Calculated properties

When CuAuGa2S4 [I-4] is calculated with PET-MAD-S 1.6 (machine-learned potential), the unit cell volume is 317.9 Å³ and the number of formula units Z is 2.
When cubic C1 Pd3 Pu1 [Pm-3m] is calculated with r2SCAN, the cell volume V (Z = 1) is 80.12 Å³.
When CeMg6Zn3 [P6/mmm] is calculated with r2SCAN, the cell volume V (Z = 1) is 213.0 Å³.
When tetragonal Co4 Pd1 Pt3 [P4mm] is calculated with PET-OMat-S (machine-learned potential), the unit cell volume (Z = 1) is 106.9 Å³.
We ran PBE on CoNiSi4 [R-3m] and found that its conventional cell volume (hexagonal axes) is 468.2 Å³ and its number of atoms in the cell is 36.
We ran r2SCAN on W2CO2 [P-6m2] and found that its cell volume V is 227.2 Å³ and its number of atoms in the cell is 20.
When orthorhombic Cs1 O3 V1 [Pbcm] is calculated with HSEsol, the unit-cell volume is 377.6 Å³ and the number of atoms in the cell is 20.
We ran MACE-MPA-0 (machine-learned potential) on trigonal La1 O6 Sc1 Y2 [P3m1] and found that its unit-cell volume (Z = 1) is 138.7 Å³.
When monoclinic Nb1 O6 Sr2 Y1 [C2/m] is calculated with HSE06, the volume of the unit cell is 281.0 Å³, the number of atoms in the cell is 20 and the volume per atom is 14.05 Å³.
We ran r2SCAN-L on orthorhombic Au2 Ge1 Hg1 S2 Te2 [Fmm2] and found that its volume of the conventional unit cell is 886.6 Å³ and its number of formula units Z is 4.
When tetragonal Ba4 P4 Ti1 [P42/nmc] is calculated with r2SCAN+rVV10, the unit cell volume is 571.5 Å³ and the number of atoms in the cell is 18.
When vacancy-ordered double perovskite Cs2TeBr6 is calculated with r2SCAN0, the unit cell volume is 1344 Å³ and the number of atoms in the cell is 36.